DFT results

Formula & Symmetry & Theory & Result \\
\hline
MoReS$_3$Se & #156 & PBE+D3(BJ) & conventional cell volume (Z = 1) 104.8 Å³; volume per atom 17.46 Å³ \\
RuO2 & P42/mnm & DFT (PBEsol) & conventional cell volume (Z = 2) 61.68 Å³ \\